compound, space group, case, method, "four-phonon contribution to the total scattering rate of heat-carrying phonons at 300 K (BTE, r2SCAN) [%]", r2SCAN BTE mean free path Λ50 at 50% thermal conductivity accumulation at 300 K [nm]
NiSi3P4, P-43m, temperature: 300, r²SCAN, 5, 168.0
MgNb2O4, Pmma, temperature: 300, r²SCAN, 3, 39.4
La4O2N2Se, R3m, temperature: 300, r²SCAN, 13, 19.1